First-principles data

InAl2P2Sb (Cm) was studied in DFT (LDA) (remark: without LO-TO splitting), where its highest-frequency Γ mode without LO–TO splitting equals 440 cm-1. Ag8Zn (I4/mmm) was studied in DFT-r2SCAN, where its imaginary part of the dielectric constant due to interband transitions at 0.5 eV equals 61, its imaginary part of the dielectric constant due to interband transitions at 0.75 eV equals 16, its imaginary part of the dielectric constant due to interband transitions at 1 eV equals 6.8, its imaginary part of the dielectric constant due to interband transitions at 1.25 eV equals 3.7, its imaginary part of the dielectric constant due to interband transitions at 1.5 eV equals 2.3 and its imaginary part of the dielectric constant due to interband transitions at 2 eV equals 1.0. LaHg2Cd (Fm-3m) was studied in DFT-r2SCAN, where its plasma energy ħω_p equals 5.99 eV, its root-mean-square Fermi velocity equals 9.51 ×10⁵ m/s and its ρ_0λ product equals 13.4 ×10⁻¹⁶ Ω m². Within DFT-HSE06, M'-fergusonite holmium orthotantalate is found to have an electronic dielectric constant of 4.11, a refractive index n of 2.03, a birefringence δ of 0.084, a R (below E_g) of 0.115 and an electronic polarizability α_e of 8.81 Å³ per formula unit. Ti2Nb3Mo4 (P-3m1) was studied in DFT-r2SCAN, where its incompressibility equals 193 GPa. Y2BiAs (R-3m) was studied in r2SCAN+rVV10, where its shear modulus of elasticity equals 45.0 GPa, its Young's modulus E equals 111 GPa, its Poisson coefficient equals 0.24, its mass per unit volume equals 6.95 g/cm3, its bulk modulus of elasticity equals 71.1 GPa and its Ranganathan–Ostoja-Starzewski anisotropy index equals 0.84. Within r2SCAN+U+rVV10, KHgMnBr5 (C2/c) is found to have a mean Bader charge on potassium atoms of 0.87 e, a mean Bader charge on mercury atoms of 0.79 e, a mean Bader charge on manganese atoms of 1.31 e and a mean Bader charge on bromine atoms of -0.59 e. gallium antimonide (110) with an indium phosphide (110) overlayer was studied in r2SCAN+rVV10 with dielectric-dependent hybrid r2SCAN band edges, where its valence band discontinuity ΔE_v (positive if higher in the film) equals -1.10 eV. Within r2SCAN+rVV10, InNpI6 (C2) is found to have an effective electron mass at 16° to the a* axis of 1.1 m₀, an electron effective mass along b of 2.1 m₀ and an electron effective mass along a direction 16° from [001] of 2.7 m₀. Within DSH, In2Hf2O7 (C2/m) (using the Sc2Hf2O7 cell parameters) is found to have a computed band gap of 5.80 eV. Within DFT-r2SCAN, Sr4Au5Zn2 (P2/m) is found to have a density of states at the Fermi energy of 0.43 per eV per atom. Within DFT-r2SCAN, FeCuSb (P4/nmm) is found to have a shear modulus of elasticity of 46.0 GPa, a Young's modulus E of 121 GPa, a Poisson coefficient of 0.31, a mass per unit volume of 8.37 g/cm3, a bulk modulus of elasticity of 106 GPa and a Ranganathan–Ostoja-Starzewski anisotropy index of 0.47. Within DFT-r2SCAN, Y4SeS4 (C2/m) is found to have a cell volume per atom of 24.4 A^3/atom. Within DFT-r2SCAN, Eu3Ni4Ga4 (I-43m) is found to have a real part of the dielectric constant at a wavelength of 633 nm of 2.0 and an imaginary dielectric function ε_2(633 nm) of 15. MnPt5Ga (P4/mmm) was studied in DFT-r2SCAN, where its volume-specific absorption cross-section σ_abs/V of a small sphere in H₂O (400–700 nm) equals 12 μm²/μm³ and its volume-specific absorption cross-section σ_abs/V of a small sphere in H₂O (700–1350 nm) equals 4.6 μm²/μm³. Within DFT-r2SCAN, HfV3Ga2N2 (P3m1) is found to have a mean Bader charge on hafnium atoms of 1.40 e, a mean Bader charge on vanadium atoms of 1.22 e, a mean Bader charge on gallium atoms of -0.74 e and a mean Bader charge on nitrogen atoms of -1.79 e. Within DFT-r2SCAN, vanadium hemicarbide (V2C) (P-3m1) (at a temperature of 300 K) is found to have a median MFP of heat-carrying phonons of 140 nm, a median v_g (heat carriers) of 3.9 km/s and a median phonon lifetime (heat-carrying modes) of 28 ps. As measured, KMnF3 (Pm-3m) has a Néel temperature of 88.3 K (single crystal, magnetic torsion) and a Curie-Weiss temperature of -158 K. Within r2SCAN+U, cubic perovskite KMnF3 (Pm-3m) is found to have an antiferromagnetic ordering temperature of 87 K, a T_MF of 123 K, a paramagnetic Curie temperature θ_p of -134 K, a total magnon bandwidth W_mag of 13 meV and a highest magnon speed of 4.7 km/s. Ta8MoGa2Sn (Cccm) was studied in r2SCAN, from the Fermi surface, where its average unscreened plasma frequency equals 2.93 eV. Within r2SCAN+rVV10, Cs2SiSe3 (C2/m) is found to have a shear modulus of elasticity of 7.1 GPa, a Young's modulus E of 18.7 GPa, a Poisson coefficient of 0.31, a mass per unit volume of 4.06 g/cm3, a bulk modulus of elasticity of 15.7 GPa and a Ranganathan–Ostoja-Starzewski anisotropy index of 3.4. Within MS0, VRuPt2 (P4/mmm) (remark: doubtful: it includes the strain energy of another functional's geometry) is found to have a formation energy from the elements of -0.55 eV/atom. A H vacancy (VH) in C7H7LiO4 (P2_1/c) (at (0.29, 0.58, 0.42) on a 4e lattice site) was studied in r2SCAN+rVV10 with HSE06 band edges, where its no. of unpaired e⁻ (charge 0) equals 1 and its no. of unpaired e⁻ (charge -1) equals 0.00. Within DFT-HSE06, As on Al's site in amorphous Zr2Al2O7 (mean over sites) (remark: this method failed its lab check; a learned potential made the glass) is found to have a (2+/0) charge transition level above the VBM of 2.42 eV and a (2+/0) charge transition level below the CBM of 2.86 eV. Within DFT-r2SCAN, SrAgZnF6 (C2/c) is found to have a mean Bader charge on silver atoms of 1.26 e, a mean Bader charge on strontium atoms of 1.75 e, a mean Bader charge on zinc atoms of 1.51 e and a mean Bader charge on fluorine atoms of -0.75 e. ZrV3O9 (Cc) was studied in r2SCAN+DMFT at 600 K, where its magnetic-ion share of the DMFT DOS at the gap edge where that share is smaller (0 if gapless or if a wide band sets the gap) equals 34 %. thiospinel Ni2CoS4 (Fd-3m) was studied in DFT-r2SCAN, where its total magnon bandwidth W_mag equals 284 meV. CrVO4-type titanium(III) orthophosphate was studied in r2SCAN+U, where its mean Bader charge on titanium atoms equals 2.14 e, its mean Bader charge on phosphorus atoms equals 3.89 e and its mean Bader charge on oxygen atoms equals -1.51 e. A substitutional Mo impurity at the Sr site (MoSr) (12-fold site) in Ruddlesden–Popper Sr3Ti2O7 (I4/mmm) (with 8.33% molybdenum) was studied in DFT-HSE06, where its lattice constant a equals 3.874 Å, its c-axis lattice parameter equals 20.34 Å, its average bond length at the dopant site (12 nearest neighbors) equals 2.719 Å and its relative change in volume per atom equals -0.674 %. Ba3Sr2Si2N6 (C2/c) was studied in DFT-r2SCAN, where its cell volume per atom equals 18.2 A^3/atom. Within DFT-PBEsol, Ni2SiO4 (Fd-3m) (-1.5% uniaxial strain along [111]) (remark: doubtful) is found to have a directionally averaged hole effective mass (harmonic mean) of 1.460 m₀. SrCaGe (Pnma) was studied in DFT-r2SCAN, where its RMS atomic displacement (Ge, a axis, 298 K) equals 0.107 Å, its Ge rms displacement from equilibrium along b, ⟨u_b²⟩^(1/2), at 298 K equals 0.103 Å and its u_rms of Ge along c at 298 K equals 0.104 Å. Within r2SCAN+rVV10, amorphous Y–Hf–Zr–O (13.1 at.% Y, 11.7 at.% Hf, 10.7 at.% Zr and 64.5 at.% O) (remark: a learned potential made the glass) is found to have a dens. of 6.66 g/cm3.